Simulation summary

crystal  space group  method  result
strontium zinc oxide (SrZn2O3)  Cmc21, no. 36  PBE0  cell volume 342.2 Å³; number of formula units Z 4
C5 Si2 Ta2 Ti1  P3m1, no. 156  GGA-PBEsol  cell volume 122.5 Å³; number of formula units Z 1; volume per atom 12.25 Å³
calcium tin selenide (CaSnSe2)  R-3m, no. 166  GGA-PBE  volume of the conventional unit cell (hexagonal axes) 332.0 Å³; number of formula units Z 3; volume per atom 27.67 Å³
Hf3ZrS8  R-3m  HSE06+D3  cell volume (hexagonal axes) 840.6 Å³; number of formula units Z 3; volume per atom 23.35 Å³
sodium niobium selenide (NaNbSe2)  P63/mmc, no. 194  GGA-PBE  unit cell volume 166.0 Å³; number of formula units Z 2
Li2 Pb1 S2 Se2 Sn1  C2, no. 5  SevenNet-0 (machine-learned potential)  unit cell volume (Z = 2) 394.5 Å³
La3InGa intermetallic  Fmmm, no. 69  PET-MAD-S 1.6 (machine-learned potential)  volume of the conventional unit cell (Z = 8) 1191 Å³
RhNi3CuAl5  P4mm  GGA-PBEsol  unit cell volume (10 atoms) 122.6 Å³; volume per atom 12.26 Å³